With r²SCAN shifted to the HSE06 gap, we obtain for SnCrSe2 in P1 a calculated E_onset − E_g of 0.25 eV, a photon energy hν at the 10 per micron onset of direct absorption of 1.85 eV, a coefficient of direct absorption for 589 nm light of 15 per μm and an ideal solar conversion efficiency of a 0.5 micron thick PV cell without phonon-assisted absorption of 25.8 %.
With r²SCAN+rVV10 shifted to the HSE06 gap, we obtain for Ba3Sb4Se9 in P2_1/c a calculated E_onset − E_g of 0.08 eV, a photon energy hν at the 10 per micron onset of direct absorption of 2.14 eV, a coefficient of direct absorption for 589 nm light of 8.0 per μm and an ideal solar conversion efficiency of a 0.5 micron thick PV cell without phonon-assisted absorption of 26.3 %.
Calculations on double perovskite OsLa2LiO6 with r²SCAN shifted to the HSE06 gap yield a calculated E_onset − E_g of 0.29 eV, a photon energy hν at the 10 per micron onset of direct absorption of 2.83 eV, a coefficient of direct absorption for 589 nm light of 0.00 per μm and an ideal solar conversion efficiency of a 0.5 micron thick PV cell without phonon-assisted absorption of 7.7 %.
Calculations on AgCuSr2Sb2 in P-6m2 with r²SCAN+rVV10 shifted to the HSE06 gap yield a calculated E_onset − E_g of 1.08 eV, a photon energy hν at the 10 per micron onset of direct absorption of 2.04 eV, a coefficient of direct absorption for 589 nm light of 12 per μm and an ideal solar conversion efficiency of a 0.5 micron thick PV cell without phonon-assisted absorption of 4.6 %.
With r²SCAN shifted to the HSE06 gap, we obtain for ZnCdS2 in Pmc2_1 a calculated E_onset − E_g of 0.08 eV, a photon energy hν at the 10 per micron onset of direct absorption of 3.99 eV, a coefficient of direct absorption for 589 nm light of 0.00 per μm and an ideal solar conversion efficiency of a 0.5 micron thick PV cell without phonon-assisted absorption of 8.8 %.
Calculations on Au3Rb5O2 in Pbam with r²SCAN+rVV10 shifted to the HSE06 gap yield a calculated E_onset − E_g of 0.15 eV, a photon energy hν at the 10 per micron onset of direct absorption of 3.89 eV, a coefficient of direct absorption for 589 nm light of 0.89 per μm and an ideal solar conversion efficiency of a 0.5 micron thick PV cell without phonon-assisted absorption of 16.2 %.
Calculations on RhAt3 in C2/m with r²SCAN+rVV10 shifted to the HSE06 gap yield a calculated E_onset − E_g of 0.24 eV, a photon energy hν at the 10 per micron onset of direct absorption of 1.65 eV, a coefficient of direct absorption for 589 nm light of 34 per μm and an ideal solar conversion efficiency of a 0.5 micron thick PV cell without phonon-assisted absorption of 25.3 %.
Calculations on RhFeTeO6 in P4_2nm with r²SCAN+U shifted to the HSE06 gap yield a calculated E_onset − E_g of 0.32 eV, a photon energy hν at the 10 per micron onset of direct absorption of 3.05 eV, a coefficient of direct absorption for 589 nm light of 0.00 per μm and an ideal solar conversion efficiency of a 0.5 micron thick PV cell without phonon-assisted absorption of 7.3 %.